DFT results

* orthorhombic Ca<sub>2</sub>Pd<sub>2</sub>Zn (space group Immm): AM05 D(E) averaged from about 0.2 eV below to about 0.2 eV above E<sub>F</sub> 0.411 states/eV per atom
* cubic HfFeRuGe (space group F-43m), absolute temperature 600 K: r2SCAN frequency ω at which the normalized cumulative κ<sub>L</sub> of 100 nm grains reaches 50% 101 1/cm, frequency ω at which the normalized cumulative κ<sub>L</sub> of 100 nm grains reaches 90% 208 1/cm
* Pd(AsF6)2 (space group P-1): r2SCAN+rVV10 layer thickness d (between outermost atomic centres) 7.04 Å, layer-to-layer distance in the crystal 8.00 Å, minimum interlayer atom–atom distance 2.85 Å
* tetragonal BaLa<sub>2</sub>In<sub>2</sub>O<sub>7</sub> (space group P4<sub>2</sub>/mnm), neutral vacancy on the La sublattice (V<sub>La</sub>), lanthanum-rich environment: r2SCAN formation enthalpy 11.85 eV